Crystal & Symmetry & Functional & Result \\
\hline
CaMnSbO$_6$ & P$\bar{3}$1c & r2SCAN+U & Ca 3d partial density of states at the Fermi level per eV per Ca atom 0.033; Mn 3d partial density of states at the Fermi level per eV per Mn atom 0.46; Sb 5s partial density of states at the Fermi level per eV per Sb atom 0.001; Sb 5p partial density of states at the Fermi level per eV per Sb atom 0.013; O 2p partial density of states at the Fermi level per eV per O atom 0.77 \\
YbCuAl$_2$ & R$\bar{3}$m & DFT (r2SCAN) & Yb 5d partial density of states at the Fermi level per eV per Yb atom 0.59; Yb 4f partial density of states at the Fermi level per eV per Yb atom 1.10; Cu 3d partial density of states at the Fermi level per eV per Cu atom 0.11; Al 3p partial density of states at the Fermi level per eV per Al atom 0.31 \\
Sc$_4$NiC$_2$ & Cmcm & DFT (r2SCAN) & Sc 3d partial density of states at the Fermi level per eV per Sc atom 0.58; Ni 3d partial density of states at the Fermi level per eV per Ni atom 0.36; C 2p partial density of states at the Fermi level per eV per C atom 0.19 \\
TaFeIrGa & F-43m & DFT (r2SCAN) & Ta 5d partial density of states at the Fermi level per eV per Ta atom 0.22; Fe 3d partial density of states at the Fermi level per eV per Fe atom 0.47; Ir 5d partial density of states at the Fermi level per eV per Ir atom 0.24; Ga 4s partial density of states at the Fermi level per eV per Ga atom 0.015; Ga 4p partial density of states at the Fermi level per eV per Ga atom 0.13 \\
Lu$_3$Mn$_3$Ga$_2$Si & P$\bar{6}$2m & DFT (r2SCAN) & Lu 5d partial density of states at the Fermi level per eV per Lu atom 0.47; Lu 4f partial density of states at the Fermi level per eV per Lu atom 0.002; Mn 3d partial density of states at the Fermi level per eV per Mn atom 0.45; Ga 4s partial density of states at the Fermi level per eV per Ga atom 0.010; Ga 4p partial density of states at the Fermi level per eV per Ga atom 0.25; Si 3p partial density of states at the Fermi level per eV per Si atom 0.17 \\
Fe$_4$Pd$_5$Cu & P4/mmm & DFT (r2SCAN) & Fe 3d partial density of states at the Fermi level per eV per Fe atom 0.89; Pd 4d partial density of states at the Fermi level per eV per Pd atom 0.24; Cu 3d partial density of states at the Fermi level per eV per Cu atom 0.20 \\
ordered RuTe$_{0.5}$Se$_{1.5}$ & Pm & r2SCAN+rVV10 & Ru 4d partial density of states at the Fermi level per eV per Ru atom 0.25; Te 5s partial density of states at the Fermi level per eV per Te atom 0.001; Te 5p partial density of states at the Fermi level per eV per Te atom 0.071; Se 4p partial density of states at the Fermi level per eV per Se atom 0.11 \\
MnIr$_5$Ga$_4$ & P4/mmm & DFT (r2SCAN) & Mn 3d partial density of states at the Fermi level per eV per Mn atom 0.15; Ir 5d partial density of states at the Fermi level per eV per Ir atom 0.22; Ga 4s partial density of states at the Fermi level per eV per Ga atom 0.032; Ga 4p partial density of states at the Fermi level per eV per Ga atom 0.048 \\
Na4ZnCr3O8 & R-3m & r2SCAN+U & Zn 3d partial density of states at the Fermi level per eV per Zn atom 0.15; Cr 3d partial density of states at the Fermi level per eV per Cr atom 0.89; O 2p partial density of states at the Fermi level per eV per O atom 0.29 \\
Ni$_2$RhZn$_6$ & P$\bar{3}$m1 & DFT (r2SCAN) & Ni 3d partial density of states at the Fermi level per eV per Ni atom 0.81; Rh 4d partial density of states at the Fermi level per eV per Rh atom 0.76; Zn 3d partial density of states at the Fermi level per eV per Zn atom 0.010 \\
TiRhIr & P6$_3$/mmc & DFT (r2SCAN) & Ti 3d partial density of states at the Fermi level per eV per Ti atom 0.45; Rh 4d partial density of states at the Fermi level per eV per Rh atom 0.34; Ir 5d partial density of states at the Fermi level per eV per Ir atom 0.35 \\
Nb$_6$WMo$_5$ & Immm & DFT (r2SCAN) & Nb 4d partial density of states at the Fermi level per eV per Nb atom 0.37; W 5d partial density of states at the Fermi level per eV per W atom 0.52; Mo 4d partial density of states at the Fermi level per eV per Mo atom 0.53 \\
ScHf$_2$Co$_2$ & P4/mbm & DFT (r2SCAN) & Sc 3d partial density of states at the Fermi level per eV per Sc atom 0.99; Hf 5d partial density of states at the Fermi level per eV per Hf atom 0.85; Co 3d partial density of states at the Fermi level per eV per Co atom 0.59 \\
La$_2$Pt$_6$AlB & I4mm & DFT (r2SCAN) & La 5d partial density of states at the Fermi level per eV per La atom 0.21; La 4f partial density of states at the Fermi level per eV per La atom 0.023; Pt 5d partial density of states at the Fermi level per eV per Pt atom 0.059; Al 3p partial density of states at the Fermi level per eV per Al atom 0.087; B 2p partial density of states at the Fermi level per eV per B atom 0.15 \\
Ni$_2$MnGa & I4/mmm & DFT (r2SCAN) & Ni 3d partial density of states at the Fermi level per eV per Ni atom 0.33; Mn 3d partial density of states at the Fermi level per eV per Mn atom 0.27; Ga 4s partial density of states at the Fermi level per eV per Ga atom 0.044; Ga 4p partial density of states at the Fermi level per eV per Ga atom 0.29 \\
CaAg$_2$Au$_9$ & R$\bar{3}$m & DFT (r2SCAN) & Ca 3d partial density of states at the Fermi level per eV per Ca atom 0.25; Ag 4d partial density of states at the Fermi level per eV per Ag atom 0.027; Au 5d partial density of states at the Fermi level per eV per Au atom 0.087 \\